First-principles data

Formula, Symmetry, Method, Result
BaTe2O4F2·H2O, "C2/c, no. 15", r2SCAN+rVV10, E_form -1.8 eV atom⁻¹
YHfSb, "P4/nmm, no. 129", r2SCAN+rVV10, dNN(Hf–Hf) 3.02 Å; NN Hf–Sb separation 3.02 Å; NN Y–Sb separation 3.10 Å